With GGA-PBEsol, we obtain for NiCoGe2Si2 in R3m (at 7.5 GPa) a V/N of 13 Å^3/atom.